Calculated properties

| Formula | Space group | Theory | Remark | Result |
|---|---|---|---|---|
| HfCr6Ga6 | Imm2 | r2SCAN | - | net magnetic moment 0.00 μB per formula unit |
| orthorhombic LaPd2Ga | #33 | r2SCAN | - | magnetic moment per formula unit 0.00 μB |
| tetragonal MnFe11Ag4Pd2Ni2 | #107 | r2SCAN | another spin order may be lower | total magnetic moment per formula unit 39.09 μB |
| orthorhombic HfVO4 | #31 | LAK | another spin order may be lower | magnetic moment 1.00 μB per formula unit |
| monoclinic Sr2Ir3O8 | #12 | r2SCAN+rVV10 | - | total magnetic moment 0.00 μB/formula unit |
| Mn3Co2O5 | R-3m | LDA | another spin order may be lower | total spin moment per formula unit 18.50 μB |
| monoclinic AlTcN2 | #5 | r2SCAN | - | total spin moment 0.00 μB per formula unit |
| monoclinic SrFeO3 | #12 | r2SCAN+U | - | net magnetic moment 0.33 μB/formula unit |
| tetragonal CaO2 | #139 | r2SCAN | - | magnetic moment per formula unit 0.00 μB |
| Ca3SnV12O32 | P1 | HSE06 | the magnetic order is undecided | total magnetization 4.00 μB per formula unit |
| tetragonal spinel CuRh2O4 | - | r2SCAN | - | magnetic moment per formula unit 1.00 μB |
| tetragonal KSrAs | #129 | r2SCAN | - | magnetic moment per formula unit 0.00 μB |